According to GGA-PBE, GeTiO3 in P4mm, no. 99 has a volume of the conventional unit cell of 66.24 Å³ and a number of formula units Z of 1.
At the r²SCAN+rVV10 level, SrHg4TeS4 in C2, no. 5 shows a volume of the conventional unit cell of 532.2 Å³ and a number of atoms in the cell of 20.
At the r²SCAN level, TmAsS in Pnma shows a volume of the conventional unit cell of 238.9 Å³, a number of atoms in the cell of 12 and a volume per atom of 19.91 Å³.
According to DFT-LDA, Ba2BiSbS6 in Fm-3m, no. 225 has a volume of the conventional unit cell of 1047 Å³ and a number of atoms in the cell of 40.
At the r²SCAN level, Y6MgSi2Se14 in P3, no. 143 shows a volume of the conventional unit cell of 552.9 Å³ and a number of formula units Z of 1.
According to HSEsol, Ag5In in P-62m, no. 189 has a volume of the conventional unit cell of 104.8 Å³, a number of atoms in the cell of 6 and a volume per atom of 17.46 Å³.
According to GGA-PBE, Tl3VO4 in P63, no. 173 has a volume of the conventional unit cell (Z = 2) of 414.7 Å³.
According to r²SCAN, chalcopyrite CuGaS2 in I-42d, no. 122 has a volume of the conventional unit cell of 297.3 Å³ and a number of atoms in the cell of 16.
According to TM, Rh2PdSi2 in P4/mbm has a volume of the conventional unit cell of 132.8 Å³, a number of atoms in the cell of 10 and a volume per atom of 13.28 Å³.
According to r²SCAN, W5Te8 in C2/m, no. 12 has a volume of the conventional unit cell (Z = 2) of 627.1 Å³.
According to r²SCAN+rVV10, Pr2ThS5 in Pnma, no. 62 has a volume of the conventional unit cell of 757.4 Å³ and a number of formula units Z of 4.
According to optB88-vdW, full-Heusler TiNi2Sn has a volume of the conventional unit cell of 228.6 Å³, a number of formula units Z of 4 and a volume per atom of 14.28 Å³.
At the HSE level, Cu2InAlTe4 in I-42m, no. 121 shows a volume of the conventional unit cell of 464.6 Å³ and a number of formula units Z of 2.
According to r²SCAN, Co4IrPtNi2Al8 in Fmm2 has a volume of the conventional unit cell (64 atoms) of 783.8 Å³ and a volume per atom of 12.25 Å³.
According to PET-OMAD-S+D3(BJ) (machine-learned potential), ScBiSe3 in P21/m, no. 11 has a volume of the conventional unit cell of 251.2 Å³ and a number of formula units Z of 2.
At the GGA-PBEsol level, Sc2FeAl4Si2 in I4/mmm shows a volume of the conventional unit cell of 293.3 Å³ and a number of atoms in the cell of 18.
At the r²SCAN level, Sr3Al10Si2 in I4/mmm shows a volume of the conventional unit cell of 646.2 Å³ and a number of formula units Z of 2.
According to r²SCAN+D3, BaLa2ZnO5 in I4/mcm, no. 140 has a volume of the conventional unit cell (Z = 4) of 546.1 Å³ and a volume per atom of 15.17 Å³.
At the r²SCAN+rVV10 level, CsCdH in Cmcm shows a volume of the conventional unit cell (12 atoms) of 344.2 Å³.
According to r²SCAN, Fe3CrN4 in P-4m2 has a volume of the conventional unit cell of 86.80 Å³, a number of formula units Z of 1 and a volume per atom of 10.85 Å³.
At the GGA-PBE level, Bi2ScAlO6 in P4/mmm, no. 123 shows a volume of the conventional unit cell (10 atoms) of 121.2 Å³ and a volume per atom of 12.12 Å³.
At the GGA-PBEsol level, MgAu2SiTe4 in I-42m, no. 121 shows a volume of the conventional unit cell of 480.5 Å³ and a number of formula units Z of 2.
At the r²SCAN level, Sc3WO6 in Ia-3 shows a volume of the conventional unit cell (Z = 8) of 955.2 Å³.
According to r²SCAN, LiRuGe in Pnma, no. 62 has a volume of the conventional unit cell (12 atoms) of 171.6 Å³ and a volume per atom of 14.30 Å³.